Q: What does r2SCAN+U give for CuMgZnF<sub>6</sub> (P4<sub>2</sub>nm)?
A: The unit cell volume (18 atoms) is 201.1 Å³.

Q: What does WC give for cubic Tl<sub>2</sub>SiF<sub>6</sub>?
A: The cell volume (Z = 4) is 570.6 Å³ and the volume per atom is 15.85 Å³.

Task: estimate the BEEF-vdW result for Al<sub>2</sub>GeTe (I-42d).
Answer: volume of the conventional unit cell (16 atoms) 444.5 Å³ and volume per atom 27.78 Å³

Task: estimate the r2SCAN+rVV10 result for Cd<sub>2</sub>ZnO<sub>3</sub> (Imm2).
Answer: cell volume 173.5 Å³ and number of formula units Z 2

Q: What does r2SCAN give for Zr5Se4 (I4/m)?
A: The unit cell volume is 400.5 Å³, the number of formula units Z is 2 and the volume per atom is 22.25 Å³.

Q: What does r2SCAN give for RbLiPb2S3 (Cm) (remark: doubtful: it relaxed to a cell whose proportions differ from the given one's by over 8%)?
A: The conventional cell volume (14 atoms) is 419.1 Å³.

Q: What does r2SCAN+rVV10 give for InGaS (P-3m1)?
A: The unit cell volume is 1806 Å³ and the number of atoms in the cell is 78.

Task: estimate the PET-OMat-S (machine-learned potential) result for Mn<sub>2</sub>PdAu (Fm-3m) (remark: not the ground state).
Answer: cell volume V (Z = 4) 255.2 Å³

Task: estimate the PBEsol result for SrZn2As2 (I4/mmm).
Answer: unit cell volume 210.2 Å³, number of atoms in the cell 10 and volume per atom 21.02 Å³

Q: What does r2SCAN give for NaBaAlF<sub>6</sub> (F-43m)?
A: The volume of the conventional unit cell is 520.6 Å³, the number of atoms in the cell is 36 and the volume per atom is 14.46 Å³.

Q: What does PBEsol give for Mn<sub>2</sub>NiCuBi<sub>2</sub> (P-4m2)?
A: The volume of the unit cell is 112.2 Å³ and the number of formula units Z is 1.

Task: estimate the HSE03 result for L21 FeCo<sub>2</sub>Ga.
Answer: unit cell volume (16 atoms) 193.0 Å³ and volume per atom 12.06 Å³

Q: What does r2SCAN give for YTi<sub>3</sub> (P6<sub>3</sub>/mmc)?
A: The unit cell volume is 166.0 Å³ and the number of atoms in the cell is 8.

Task: estimate the HSE06 result for UNi6Ge6 (P6/mmm) (remark: doubtful).
Answer: volume of the conventional unit cell 179.9 Å³ and number of atoms in the cell 13

Q: What does r2SCAN give for Ba<sub>2</sub>Cu<sub>3</sub>Ag (Imm2)?
A: The unit-cell volume is 310.3 Å³, the number of atoms in the cell is 12 and the volume per atom is 25.86 Å³.

Task: estimate the r2SCAN result for Ta2O4(CO3) (P21/c).
Answer: cell volume 463.2 Å³, number of formula units Z 4 and volume per atom 11.58 Å³